First-principles data

AMSET without the carriers' screening of phonons (r2SCAN's bands fitted to HSE06's, with spin-orbit coupling) run on Ba1 Bi1 Tl1 in #156, temperature: 300, bands: hse06, carriers: holes, doping: 19 finished: AMSET-calculated hole mobility μh at 300 K = 849 cm²/Vs, second-best-axis μp at 300 K computed with AMSET = 1115 cm²/Vs, ratio of POP to total scattering rate for holes in the pristine crystal at T = 300 K = 81 %, polar optical phonon scattering rate of holes in the pure crystal at 300 K = 14.7 per ps, AMSET-calculated mobility at 300 K for a hole concentration of 10¹⁹ cm⁻³ = 585 cm²/Vs, hole conductivity σp from AMSET (10¹⁹ holes/cm³, 300 K) = 939 S/cm